DFT results

Within r²SCAN, AgHg2BS4 (Pmn21) is found to have an elastic constant (C11) of 91.0 GPa, an elastic constant (C12) of 52.7 GPa, an elastic constant (C13) of 48.3 GPa, an elastic constant (C22) of 97.3 GPa, an elastic constant (C23) of 51.4 GPa and an elastic constant (C33) of 117 GPa.
Within r²SCAN, Rh9CrTi2 (P4/mmm) is found to have an elastic constant (C11) of 374 GPa, an elastic constant (C12) of 182 GPa, an elastic constant (C13) of 181 GPa, an elastic constant (C33) of 375 GPa, an elastic constant (C44) of 182 GPa and an elastic constant (C66) of 180 GPa.
Pt2TiMg (P4/mmm) was studied in r²SCAN, where its elastic constant (C11) equals 296 GPa, its elastic constant (C12) equals 75.2 GPa, its elastic constant (C13) equals 117 GPa, its elastic constant (C33) equals 244 GPa, its elastic constant (C44) equals 99.2 GPa and its elastic constant (C66) equals 61.3 GPa.
Within r²SCAN, AuAg2Ba4 (C2/m) is found to have an elastic constant (C44) of 14.3 GPa, an elastic constant (C55) of 12.1 GPa, an elastic constant (C66) of 10.1 GPa, an elastic constant (C15) of -3.1 GPa, an elastic constant (C25) of 2.0 GPa and an elastic constant (C35) of -0.7 GPa.
Ag2RuSc8 (C2/m) was studied in r²SCAN, where its elastic constant (C44) equals 41.8 GPa, its elastic constant (C55) equals 27.2 GPa, its elastic constant (C66) equals 43.5 GPa, its elastic constant (C15) equals -1.0 GPa, its elastic constant (C25) equals 2.7 GPa and its elastic constant (C35) equals -1.0 GPa.
Within r²SCAN, Mo4WSc (C2/m) is found to have an elastic constant (C11) of 354 GPa, an elastic constant (C12) of 142 GPa, an elastic constant (C13) of 146 GPa, an elastic constant (C22) of 405 GPa, an elastic constant (C23) of 124 GPa and an elastic constant (C33) of 367 GPa.
SrCu4TiO(PO4)4 (P4212) was studied in r²SCAN, where its elastic constant (C11) equals 181 GPa, its elastic constant (C12) equals 21.6 GPa, its elastic constant (C13) equals 54.3 GPa, its elastic constant (C33) equals 131 GPa, its elastic constant (C44) equals 24.3 GPa and its elastic constant (C66) equals 51.1 GPa.
Within r2SCAN+rVV10, AgK2SbS4 (Pnn2) is found to have an elastic constant (C44) of 11.0 GPa, an elastic constant (C55) of 13.2 GPa and an elastic constant (C66) of 17.3 GPa.